First-principles data

* vacancy-ordered double perovskite Cs2TiCl6: GGA-PBE magnetic moment per formula unit 0.00 μB
* TiRe4RuN2 [P-6m2]: GGA-PBEsol total spin moment 0.00 μB per formula unit
* Co7Pt [Fmm2]: LAK total magnetic moment 13.22 μB/formula unit
* LaPt2Si [Pnma]: r²SCAN magnetic moment 0.00 μB/formula unit
* MnCl2F [C2/c]: r2SCAN+U+rVV10 net magnetic moment 0.00 μB/formula unit
* RbK2As7 [Cc]: r²SCAN total spin moment 0.00 μB per formula unit
* olivine-type Mg2SnSe4: r2SCAN+rVV10 net moment per formula unit 0.00 μB
* Cd3(PO4)2 [P21/c]: r2SCAN+rVV10 magnetic moment 0.00 μB per formula unit
* Mn2PtAu4 [C2/m]: r²SCAN total spin moment per formula unit 8.83 μB
* NaHS [R3m]: r²SCAN magnetic moment per formula unit 0.00 μB
* Zr3SiO8 [I-42m]: r²SCAN total magnetic moment per formula unit 0.00 Bohr magnetons
* Mg3Ag2 [I4/mmm]: r²SCAN total spin moment per formula unit 0.00 μB
* Ni5Zn3In2 [C2/m]: r²SCAN (remark: the magnetic order is undecided) total magnetic moment 0.65 μB/formula unit
* SrGe3Si4 [P-3m1]: r²SCAN magnetic moment per formula unit 0.00 μB
* CoNi2Al3 [P4/mmm]: GGA-PBEsol net magnetic moment 0.33 μB/formula unit
* VSeTe [P3m1]: HSE total spin moment 1.52 μB/formula unit
* PdAg3 [Pm-3m]: r²SCAN total spin moment 0.00 μB/formula unit
* RuCo2Ni3Al6 [Pmm2]: vdW-DF2 (remark: another spin order may be lower) magnetic moment 0.85 μB/formula unit
* Rb3AgTe2 [Ibam]: GGA-PBE total spin moment per formula unit 0.00 μB
* Mg3Pt3Bi2Sb [P3m1]: r²SCAN magnetic moment per formula unit 0.00 μB
* FeCoNiPt [Pmmm]: GGA-PBEsol net moment per formula unit 5.56 μB
* Cs2Hg5Cl12 [C2/m]: r2SCAN+rVV10 total moment μ_tot 0.00 μB per formula unit
* cotunnite-type PbBr2 [Pnma]: r²SCAN net magnetic moment 0.00 μB per formula unit
* Pb7SiO16 [Immm]: r²SCAN magnetic moment per formula unit 0.00 μB